With r2SCAN meta-GGA, we obtain for S$_{i}$ in hexagonal Zn$_{15}$Ir (P$\bar{6}$m2) (remark: for that concentration alone, with the framework broken) an E$_b$ of one added S atom of -0.59 eV.
With r2SCAN+U+rVV10, we obtain for FeTiSnO6 (P-1) an E$_f$ of -2.17 eV per atom.